MgRuSn in I4mm; r2SCAN; magnesium electric field gradient (V_zz): -0.13 ×10²¹ V/m²; Mg quadrupolar asymmetry parameter η_Q: 0.00; abs(C_Q) for Mg: 0.623 MHz; highest-frequency Mg NQR line: 0.187 MHz; ruthenium electric field gradient (V_zz): -7.78 ×10²¹ V/m²; Ru quadrupolar asymmetry parameter η_Q: 0.00